Formula  Space group  Theory  Nearest neighbours (Si–S) [Å]
S2Si  P2_1/c, No. 14  r2SCAN+rVV10  2.12